Calculated properties

With r2SCAN+SOC, we obtain for BiGaS₃ [Ama2] an undoped conductivity σ along lattice vector a divided by scattering time τ at 900 K of 0.00060 ×10¹⁸ per Ω m s, an intrinsic b-axis conductivity per unit relaxation time (σ_b/τ) at T = 900 K of 0.00039 ×10¹⁸ per Ω m s and a relaxation-time-normalized electrical conductivity of the undoped crystal parallel to the c axis at 900 K of 0.00017 ×10¹⁸ per Ω m s.

Calculations on KSrSiO₃F [P-6m2] with LDA (remark: without LO-TO splitting) yield a top zone-centre optical mode of 1132 cm^-1.

Calculations on NiPdPtCu [P4mm] with r2SCAN yield a R at λ = 450 nm of 60 %, a R at λ = 550 nm of 65 %, a R at λ = 633 nm of 69 % and a R at λ = 650 nm of 70 %.

With r2SCAN+U, we obtain for Rb₂Na₄Co₂O₅ [P4₂/mnm] a V_zz(Rb) of -4.88 ×10²¹ V/m², a Rb quadrupolar asymmetry parameter η_Q of 0.53, a magnitude of e²qQ/h at the Rb site of 15.7 MHz, a highest NQR transition frequency for Rb of 8.23 MHz, a V_zz(Co) of 4.12 ×10²¹ V/m² and a Co quadrupolar asymmetry parameter η_Q of 0.67.

With r2SCAN+rVV10 with HSE06 band edges, we obtain for As on Ge's site in PdGeO4 [C2/m] (in equilibrium with the phases into which the crystal would decompose) (remark: further charges may be stable) a ΔE_f(q = +1) with the Fermi energy at the VBM of -1.93 eV and a ΔE_f(q = 0) with the Fermi energy at the VBM of 0.14 eV.

Calculations on NiPt₃Se₈ [R-3m] with r2SCAN+rVV10 (remark: metallic, and in good metals electrons carry most of the heat) yield a bulk-to-shear modulus ratio of 2.08, a speed of longitudinal sound waves of 2.94 km s⁻¹, a shear-wave speed c_s of 1.59 km s⁻¹, a mean sound velocity v_m of 1.77 km s⁻¹, a Debye temp. of 189 K and a glass limit of κ_lat of 0.44 W/(m·K).

With r2SCAN+rVV10, we obtain for Bi₃S₅ [C2/m] a computed energy band gap of 1.34 eV.

Calculations on SrAl2S4 [Cccm] with r2SCAN yield a one-dimensional rms displacement of Sr atoms at 298 K of 0.113 Å, a one-dimensional rms displacement of Al atoms at 298 K of 0.097 Å and a one-dimensional rms displacement of S atoms at 298 K of 0.102 Å.

Calculations on Co₇Al₃ [C2/m] with r2SCAN yield a shear modulus G of 108 GPa, a tensile modulus of 270 GPa, a Poisson's ratio of 0.25, a ρ of 7.17 g cm⁻³, a bulk modulus of 178 GPa and a universal elastic anisotropy index of 0.88.

With r2SCAN+rVV10, we obtain for Cd3BeS4 [I-42m] a net spin moment of 0.00 μB per atom.

With r2SCAN, we obtain for Sc₃AgO [I4/mcm] a phonon MFP at 50% of cumulative κ_L at 300 K from the Boltzmann transport equation with r2SCAN of 12.4 nm and a four-phonon contribution to the total scattering rate of heat-carrying phonons at 300 K (BTE, r2SCAN) of 4.0 %.

Calculations on Zn(In) in MgIn₂SnAs₄ [I-42m] (Δμ at the growth limit of lowest defect ΔH_f) with r2SCAN+rVV10 with HSE06 band edges yield a ΔE_f(q = 0) with the Fermi energy at the VBM of 1.07 eV and a ΔE_f(q = -1) with the Fermi energy at the VBM of 1.10 eV.

With LDA, we obtain for K₄ICl₃ [Pm-3m] an electron band mass of 0.38 m0.

Calculations on CaRhPtGe₂ [I-4m2] with r2SCAN yield a λ_dip (reflectance) of 400 nm and a dip reflectivity R_dip of 37 %.

With r2SCAN, we obtain for Sc4SiTe3 [P2/c] a shear modulus G of 41 GPa and a tensile modulus of 101 GPa.

Calculations on RbPbMnBr₅ [C2/c] with r2SCAN+U+rVV10 yield an average Bader volume of Rb of 30.2 Å³, an average Bader volume of Pb of 25.6 Å³, an average Bader volume of Mn of 15.4 Å³ and an average Bader volume of Br of 43.3 Å³.